Simulation summary

Fe5Co2S8 (P-42m), double counting: fixed, bands: r2scan, kelvin: 600, wavelength: 5000
functional: r2SCAN+DMFT at 600 K with no U on the anions and a fixed double counting, paramagnetic, from the conductivity under 0.5 eV
DMFT plasma energy from the partial conductivity sum rule with a cutoff of 0.5 eV: 3.88 eV